Computed values

CaAg$_{2}$In [No. 225] was studied in AM05, where its volume of the conventional unit cell equals 335.4 Å³ and its number of atoms in the cell equals 16.

Within r2SCAN meta-GGA, Y$_{3}$Rh$_{4}$Sn$_{4}$ [No. 71] is found to have a volume of the conventional unit cell (22 atoms) of 473.0 Å³.

Sr$_{2}$LaYAg$_{2}$Se$_{6}$ [No. 8] was studied in SevenNet-l3i5 (machine-learned potential), where its volume of the conventional unit cell (24 atoms) equals 660.0 Å³.

CuZr [No. 8] was studied in MACE-MPA-0 (machine-learned potential), where its volume of the conventional unit cell (16 atoms) equals 284.6 Å³.

Within HSE06 hybrid DFT, K1 P3 Zn4 [R-3m, No. 166] is found to have a volume of the conventional unit cell (hexagonal axes) of 488.0 Å³ and a number of formula units Z of 3.

Within rigid-ion Morse (force field), Mg$_{2}$ZnO$_{3}$ [No. 164] is found to have a volume of the conventional unit cell (Z = 1) of 56.19 Å³ and a volume per atom of 9.366 Å³.

WB$_{3}$P$_{5}$ [No. 156] was studied in r2SCAN meta-GGA, where its volume of the conventional unit cell equals 119.0 Å³ and its number of formula units Z equals 1.

Within PET-OMat-S (machine-learned potential), Y$_{2}$Cd$_{3}$Si$_{2}$ [No. 12] is found to have a volume of the conventional unit cell (Z = 2) of 305.2 Å³ and a volume per atom of 21.80 Å³.

Within DFT (PBEsol), CoCu$_{2}$Ga [No. 99] is found to have a volume of the conventional unit cell of 46.37 Å³ and a number of atoms in the cell of 4.

Within r²SCAN+rVV10, SrBi2O4 [R-3m] is found to have a volume of the conventional unit cell (hexagonal axes) of 400.9 Å³ and a number of atoms in the cell of 21.

Within vdW-DF-cx, ZnIn$_{2}$TiO$_{6}$ [No. 146] is found to have a volume of the conventional unit cell (hexagonal axes, Z = 3) of 347.9 Å³.

Within r²SCAN+rVV10, Sn$_{3}$Ge$_{4}$Si [No. 121] is found to have a volume of the conventional unit cell of 421.3 Å³ and a number of atoms in the cell of 16.

Within DFT-LDA, tetragonal barium metaplumbate [No. 140] is found to have a volume of the conventional unit cell of 311.1 Å³ and a number of atoms in the cell of 20.

Within r²SCAN+D4, Hf$_{3}$TeS [No. 129] is found to have a volume of the conventional unit cell of 217.0 Å³ and a number of atoms in the cell of 10.

Within r2SCAN meta-GGA, Cu$_{2}$CdSiSe$_{4}$ [No. 121] is found to have a volume of the conventional unit cell of 358.2 Å³, a number of atoms in the cell of 16 and a volume per atom of 22.39 Å³.

Within MACE-MPA-0 (machine-learned potential), In$_{2}$GaN$_{2}$As [No. 156] is found to have a volume of the conventional unit cell (Z = 1) of 109.8 Å³.

Within r2SCAN meta-GGA, Y2Ge3N4 [Imm2] is found to have a volume of the conventional unit cell of 260.1 Å³, a number of atoms in the cell of 18 and a volume per atom of 14.45 Å³.

A15 V$_{3}$Pt [No. 223] was studied in DFT (PBEsol), where its volume of the conventional unit cell (8 atoms) equals 108.1 Å³.

Within r2SCAN meta-GGA, LiBeB$_{14}$ [No. 74] is found to have a volume of the conventional unit cell of 471.7 Å³ and a number of atoms in the cell of 64.

TaMnCoAl [No. 216] was studied in r2SCAN meta-GGA, where its volume of the conventional unit cell equals 205.2 Å³ and its number of atoms in the cell equals 16.

Ca2AuAs [Fm-3m] was studied in DFT (PBEsol), where its volume of the conventional unit cell (16 atoms) equals 364.2 Å³ and its volume per atom equals 22.77 Å³.

Sr$_{5}$Sn$_{2}$Ge [No. 140] was studied in r2SCAN meta-GGA, where its volume of the conventional unit cell equals 1168 Å³, its number of atoms in the cell equals 32 and its volume per atom equals 36.50 Å³.

fcc iron [No. 225] was studied in SevenNet-0 (machine-learned potential), where its volume of the conventional unit cell equals 42.67 Å³ and its number of atoms in the cell equals 4.

Within r2SCAN meta-GGA, B4P2NSb [P3m1] is found to have a volume of the conventional unit cell of 94.84 Å³ and a number of atoms in the cell of 8.